First-principles data

Formula, Space group, Case, Functional, Cleavage energy [J/m2]
orthorhombic thallous fluoride, "Pbcm, orthorhombic", "2D slab, 2 layers thick", rev-vdW-DF2, 0.23